DFT results

1. gunningite (ZnSO4·H2O), n-type carriers: r2SCAN+SOC Seebeck coefficient at room temperature and a carrier concentration of 1e+18 cm⁻³ -404 μV K⁻¹, Seebeck coefficient at room temperature and a carrier concentration of 1e+19 cm⁻³ -214 μV K⁻¹, Seebeck coefficient at room temperature and a carrier concentration of 1e+20 cm⁻³ -69 μV K⁻¹
2. RbCeBr5 (space group C2/c, No. 15): HSE calculated minimum vertical gap between the valence and conduction bands 2.32 eV, calculated SOC-corrected band gap 2.14 eV, calculated direct gap Eg,dir with spin-orbit coupling included 2.16 eV
3. Y4CoSb (space group P2_1/m, No. 11): r²SCAN Y 4d partial density of states at the Fermi level per eV per Y atom 0.46, Co 3d partial density of states at the Fermi level per eV per Co atom 0.21, Sb 5s partial density of states at the Fermi level per eV per Sb atom 0.010, Sb 5p partial density of states at the Fermi level per eV per Sb atom 0.088
4. alluaudite-type AgNi3(HPO4)2(PO4): r2SCAN+U total magnetic moment per atom 0.1 μB per atom
5. ordered ZnSe0.8S0.2 (space group R3m, No. 160), S-on-Zn antisite, Wyck. 3a, frac. coords. 0 0 0.6: r2SCAN with HSE06 band edges unpaired-electron count n_unp at a net charge of +2 0.00, unpaired-electron count n_unp at a net charge of +1 1, unpaired-electron count n_unp at a net charge of 0 0.00, unpaired-electron count n_unp at a net charge of -1 1, unpaired-electron count n_unp at a net charge of -2 0.00
6. Ba4Rh2AgAuN2 (space group P4/mmm, No. 123), 0% unlike-species pairs, P4/mmm ordering: optB88-vdW average DOS within approximately ±0.4 eV of the Fermi level 0.423 states/eV per atom
7. ZnGa4As4S (space group R3m, No. 160), S-on-As antisite, Wyckoff site 3a, (x, y, z) = (0, 0, 0.95), atomic chemical potentials minimizing the defect formation energy: r2SCAN with HSE06 band edges defect formation energy at the valence band maximum (q = +1) -0.44 eV, defect formation energy at the valence band maximum (q = 0) 0.97 eV, defect formation energy at the valence band maximum (q = -1) 3.09 eV
8. BiIn3S6 (space group P21/m), (10-1) surface, ending in S over S and In: r2SCAN+rVV10 outward displacement of the outermost S atoms relative to the slab centre 0.07 Å
9. ZrCuGeAs (space group P4/nmm, No. 129): r²SCAN Drude plasma energy 3.1 eV, Fermi-surface rms of the electron group velocity 0.70 ×10⁶ m/s, ħω_ln 21 meV, coupling-weighted RMS phonon energy 23 meV, Eliashberg function moment 2∫ω α²F(ω) dω 76 meV², phonon energy at which the cumulative electron-phonon coupling λ(ω) reaches half its total 24 meV
10. Y2Ni3AgSi4 (space group P-4m2, No. 115): r²SCAN ratio of absorption cross-section to particle volume for a small sphere suspended in water at wavelengths of 400 to 700 nm 18 μm²/μm³, ratio of absorption cross-section to particle volume for a small sphere suspended in water at wavelengths of 700 to 1350 nm 7.5 μm²/μm³
11. Bi7SbSi6O24 (space group R3, No. 146): derived from HSE06, and from the study of self-trapping (r2SCAN, with the carrier's self-interaction removed), with any spin-orbit correction calculated bandgap with any SOC correction, minus the depth of the hole polaron level 2.75 eV
12. HfV2O6 (space group C2/m, No. 12), (010) slab, HfV2O6 termination above HfV2O6: r2SCAN+U outward displacement of the outermost V atoms relative to the slab centre -0.03 Å, outward displacement of the outermost Hf atoms relative to the slab centre -0.28 Å
13. La4InS3 (space group Pm-3m): GGA-PBEsol rigidity modulus 40 GPa, Young's modulus 100 GPa
14. α-BaZr(PO4)2: r²SCAN maximum polar LO phonon wavenumber 1191 cm^-1
15. Zr5VFe4 (space group P4/mmm): r²SCAN free-carrier plasma frequency 2.96 eV, root mean square (RMS) electron velocity on the Fermi surface 3.50 ×10⁵ m/s, product of resistivity and mean free path 22.8 ×10⁻¹⁶ Ω m², lowest free-carrier plasma energy 1.93 eV, maximum plasma energy ħω_p 3.35 eV, ρλ product along the best axis 18.2 ×10⁻¹⁶ Ω m²
16. Sn2SiC (space group P3m1): r²SCAN volume 21 Å3/atom
17. C20H12As4S4 (space group C2/c, No. 15): rVV10 electron effective mass 2.81 m0
18. Sc2Ga3 (space group Fdd2, No. 43): r²SCAN total magnetic moment per atom 0.0 μB per atom
19. C36H28CuN2O2 (space group P-1): r2SCAN+rVV10 electron effective mass for density of states calculations 11 m0, effective conduction band density of states (300 K) 8.8e+20 cm⁻³, energy offset of the next same-spin conduction band 0.44 eV, E_CBM(opposite spin) − E_CBM 0.43 eV, valence-band hole effective mass 12 m0, hole DOS mass mdh 4.6 m0
20. MgZnMo2N4 (space group P-3m1): PET-OMat-S (machine-learned potential) elastic stiffness coefficient c44 60.23 GPa, Voigt-Reuss-Hill Poisson ratio ν_VRH 0.292, longitudinal wave speed cL in a polycrystal 7.613 km/s, transverse sound velocity vt of the polycrystalline aggregate 4.128 km/s, Debye temperature (elastic) 635.9 K
21. Ca2LaInTe4 (space group P2/m, No. 10): r2SCAN+rVV10 calculated Eg 0.0 eV
22. ordered K0.875Li0.125Si (space group Pa-3, No. 205): r2SCAN shifted to the HSE06 gap linear absorption coefficient (direct transitions, 589 nm) 0.00 per μm, ideal PCE at 0.5 μm absorber thickness (direct transitions only) 14.9 %
23. Y2PO (space group Pmmn, No. 59): r²SCAN absorptive part of the interband relative permittivity at 3 eV 4.5, absorptive part of the interband relative permittivity at 5 eV 8.2
24. Fr2(NO2)(NO3) (space group Ima2, No. 46): r²SCAN Fr-site Vzz -5.07 ×10²¹ V/m², (Vxx − Vyy)/Vzz at the Fr site 0.27
25. tetragonal gadolinium dicarbide: r²SCAN rigidity modulus 45.4 GPa, Young's modulus 120 GPa, Poisson ratio 0.32, volumetric mass density 6.93 g/cc, bulk modulus 109 GPa, universal elastic anisotropy (AU) 8.5 [expt.: density = 6.93 g/cm³ (CaC2 type)]
26. C10H6N6O3 (space group P-1, No. 2): r2SCAN+rVV10 formation energy 0.1 eV per atom
27. CaHOF (space group Pmn2_1, No. 31), (010) slab, d_slab = 11.1 Å: HISS surface ionization potential 8.6 eV
28. K3Ag2PdF9 (space group P-3m1): r²SCAN hole effective mass mh* in the (001) plane 0.66 m0, hole effective mass along the c axis 0.40 m0
29. V3Cu (space group Cmmm, No. 65): r²SCAN phonon energy at 50% accumulation of the 77 K electrical resistivity 21 meV
30. GaCr3S6 (space group I41/amd): r²SCAN total magnetic moment per atom 0.0 μB per atom
31. ScTiSi (space group P-62m, No. 189): r²SCAN total magnetic moment per atom 0.4 μB per atom
32. FrRb2SiF7 (space group P4/mbm, No. 127): r²SCAN distance to the convex hull 0.0 meV per atom, volumetric mass density 4.76 g/cc, ΔEf with SOC -3.312 eV per atom